Q: What does r²SCAN give for W4Ni metallic glass (remark: a learned potential made the glass)?
A: The mass density is 17.366 g cm⁻³, the average CN is 12.703, the mean bond length is 2.806 angstrom and the formation energy E_f is 0.327 eV per atom.

Q: What does r2SCAN+rVV10 give for a sheet of GeSb2SeTe3 (Pm) (1 layer)?
A: The cleavage energy is 0.33 J m-2.

Task: estimate the r²SCAN result for CaLa6Co3 (P21/m, no. 11).
Answer: distance to the convex hull 112 meV atom⁻¹, atomization energy per atom 3.93 eV per atom and ρ 5.57 g cm⁻³

Q: What does r2SCAN+rVV10 give for a Fd-3m HfMo2(100)/Im-3m W(111) stack, lattice match 4?
A: The work per unit area to separate the interface into two free surfaces is 5.51 J m-2, the minimum interfacial distance is 2.58 angstrom and the ΔΦ (HfMo2 relative to W) is -0.476 eV.

Q: What does evGW0 give for Al2Si2B2O5N2(PO4)(OH) (P1)?
A: The theoretical E_gap is 6.37 eV.

Q: What does r2SCAN+rVV10 give for Nb(110) on Zr-ended SrZrO3(101) (orthorhombic perovskite structure)?
A: The vertical distance across the interface is 1.74 angstrom.

Task: estimate the r²SCAN result for the (111) facet of B2 LaAg (a half-occupied layer of Ag termination above La).
Answer: work function Φ 2.78 eV

Task: estimate the r²SCAN result for RhBe16Sn15As32 (P2, no. 3).
Answer: magnetic moment 0.00 μB per atom

Task: estimate the HSE result for the (11-1) facet of AgNi(CO3)2 (C2/c, no. 15) (O termination above O and Ag, from the bulk band edges).
Answer: conduction band minimum below the vacuum level 6.18 eV

Task: estimate the r²SCAN result for Nb6WPt (I4/mmm, no. 139).
Answer: reflectivity at 450 nm 60 %, reflectivity at 550 nm 64 %, reflectivity at 633 nm 68 % and reflectivity at 650 nm 68 %

Q: What does rVV10 give for MoBr6 (R-3, no. 148) (at 4 GPa)?
A: The lowest q = 0 optical phonon frequency ν_opt (minus sign if imaginary) is 64.86 cm^-1.

Q: What does r²SCAN give for La3RuAl3Ge2 (P-62m)?
A: The mean atoms-in-molecules (AIM) charge on La is 1.37 e, the mean atoms-in-molecules (AIM) charge on Ru is -2.64 e, the mean atoms-in-molecules (AIM) charge on Al is 0.67 e and the mean atoms-in-molecules (AIM) charge on Ge is -1.74 e.

Task: estimate the r²SCAN result for Ta4CN3 (Pm-3m, no. 221).
Answer: B_0 349 GPa

Task: estimate the r²SCAN result for the 121Sb Mössbauer spectrum of Li5SbO4 (P21/m).
Answer: Sb IS vs. InSb -1.07 mm/s, quadrupole coupling eQV_zz at the Sb site 15.53 mm/s, electric field gradient V_zz at Sb -35.4 ×10²¹ V/m² and EFG asymmetry (Sb) 0.21

Task: estimate the HSE06+BSE result for K2NiH4 (I4/mmm, no. 139) (+1.5% shear strain between [001] and [100]).
Answer: energy of the lowest optically active exciton 1.717 eV

Task: estimate the PET-MAD-S 1.6 (machine-learned potential) result for MgScAu2 (Fm-3m, no. 225).
Answer: formation energy per atom -0.76 eV per atom